Calculations on TiCo₅Pt₄ (P4/mmm, No. 123) with r2SCAN meta-GGA (remark: another spin order may be lower) yield a magnetic moment of 9.92 μB per formula unit.

With r2SCANh, we obtain for Ga₁₉SbAs₂₀ (I4̄, No. 82) a magnetic moment of 0.00 μB per formula unit.

With r2SCANh, we obtain for Ga₂₇As₂₆S (F4̄3m, No. 216) a total spin moment of 0.00 μB per formula unit.

With r2SCAN+U, we obtain for KLiNpBr₅ (C2/c, No. 15) a net magnetic moment of 4.0 μB per formula unit.

With DFT (PBE), we obtain for Ta₃V₂Ru₅ (P2/m, No. 10) a total magnetic moment per formula unit of 0.00 μB.

With vdW-DF-cx, we obtain for SrCaSi (Pnma, No. 62) a total magnetic moment of 0.00 μB per formula unit.

With HISS, we obtain for Gd₂In (P6₃/mmc, No. 194) a magnetic moment of 15.18 μB per formula unit.

With LDA+U, we obtain for orthorhombic PVO₄ (Cmcm, No. 63) (remark: not the ground state) a magnetic moment per formula unit of 2.00 μB.

With rev-vdW-DF2, we obtain for AuAsS (P2₁/m, No. 11) a net moment per formula unit of 0.00 μB.

Calculations on olivine-type Ca₂SnS₄ with HSE06 hybrid DFT yield a magnetic moment of 0.00 μB/formula unit.

Calculations on SbVSe₄ (P6̄m2, No. 187) with SCAN (remark: another spin order may be lower) yield a total spin moment of 1.02 μB per formula unit.

Calculations on Hf₂Os₄InSb (P4/mmm, No. 123) with r2SCAN meta-GGA yield a net moment per formula unit of 0.00 μB.

With HSE06+D3, we obtain for RbNaLiCuTe2 (P-4m2) a total magnetic moment of 0.00 μB per formula unit.

With r2SCAN meta-GGA, we obtain for BaMnBiAs (I4/mmm, No. 139) a net moment per formula unit of 0.00 μB.

With r2SCAN+rVV10, we obtain for CdTe (P6222) a net magnetic moment of 0.00 μB per formula unit.

With r2SCAN+U, we obtain for BaNiPuO₆ (C2/c, No. 15) a total magnetic moment per formula unit of 0.00 μB.

Calculations on Pm2BiI2 (R-3m) with rev-vdW-DF2 (remark: 4f moments left out) yield a net magnetic moment of 0.00 μB/formula unit.

With r2SCAN+rVV10, we obtain for KMg2Zn2P3 (R-3m) a magnetic moment of 0.00 μB per formula unit.

Calculations on InGaO₃ (R3c, No. 161) with r2SCAN meta-GGA yield a total magnetic moment of 0.00 μB/formula unit.

Calculations on Y₄Ir (I4/m, No. 87) with r2SCAN meta-GGA yield a net magnetic moment of 0.00 μB/formula unit.

With r2SCAN+rVV10, we obtain for Y4Al2O (I4/mmm) a total spin moment of 0.00 μB/formula unit.

With HSE06 hybrid DFT, we obtain for Al₂SeS₂ (C2/c, No. 15) a magnetic moment of 0.00 μB per formula unit.

With HSE06 hybrid DFT, we obtain for SrCo₃ (R3̄m, No. 166) (remark: another spin order may be lower) a magnetic moment of 5.20 μB/formula unit.

With r2SCAN meta-GGA, we obtain for Cs₂TlRuOF₅ (I4mm, No. 107) a magnetic moment of 0.00 μB/formula unit.

With r2SCAN+rVV10, we obtain for Al₂TeSe₂ (I4₁md, No. 109) a magnetic moment of 0.00 μB per formula unit.

With optB86b-vdW, we obtain for Ba₄Ga₃Si (Amm2, No. 38) a net moment per formula unit of 0.00 μB.

With r2SCAN meta-GGA, we obtain for CsCo₂₀As₆ (Cm, No. 8) (remark: the magnetic order is undecided) a net moment of 8.04 μB/formula unit.

With rev-vdW-DF2, we obtain for HfZrV2S4Se4 (C2/m) (remark: another spin order may be lower) a total spin moment of 2.13 μB per formula unit.

Calculations on cubic perovskite RbCoF₃ with r2SCAN+U yield a total spin moment of 0.00 μB per formula unit.

Calculations on K₂CuRhCl₆ (R3̄, No. 148) with rev-vdW-DF2 yield a net magnetic moment of 0.00 μB per formula unit.

With r2SCAN meta-GGA, we obtain for Er₅Pd₂Au (P4/ncc, No. 130) (remark: 4f moments left out) a total magnetic moment of 0.75 μB/formula unit.

With r2SCAN meta-GGA, we obtain for Cu₃Al (C2/m, No. 12) a net magnetic moment of 0.00 μB per formula unit.